First-principles data

| compound | space group | theory | result |
|---|---|---|---|
| orthorhombic scandium molybdenum technetium carbide Sc$_{5}$MoTcC$_{7}$ | Amm2, No. 38 | r²SCAN | formation energy -0.58 eV per atom |
| tetragonal tantalum vanadium iron boride Ta$_{2}$VFe$_{5}$B$_{2}$ | P4/mbm, No. 127 | r²SCAN | shear modulus 158 GPa; Young's modulus 382 GPa; Poisson ratio 0.21; density 10.9 g/cm³; hydrostatic bulk modulus 214 GPa; universal anisotropy index 0.32 |
| tetragonal intermetallic Mn$_{2}$FeRu$_{5}$ | P4/mmm, No. 123 | r²SCAN | largest atomic moment 3.39 μB; magnetisation 0.02 T; size of the spin polarisation at Fermi level 8 %; lead of parallel spins over the best other order -243 meV per magnetic atom |
| NiZnGe | Pmmm | r²SCAN | density 7.359 g/cm³; mean distance to the nearest neighbour 2.420 Å; lattice constant a 2.701 Å; lattice constant b 3.937 Å; lattice constant c 4.173 Å; mean distance from the Ge site to its 10 nearest neighbours 2.643 Å |